Calculated properties

Crystal, Symmetry, Theory, Heat of formation [eV/atom]
ZnHg2Te3, Cmc21, PET-MAD-S 1.6+D3(BJ) (machine-learned potential), -0.31
CsAgBr2, R-3m, PET-OMat-S (machine-learned potential), -1.11